* Ti$_{2}$Cu [#139]: r2SCAN (remark: without LO-TO splitting) top optical phonon 298 cm-1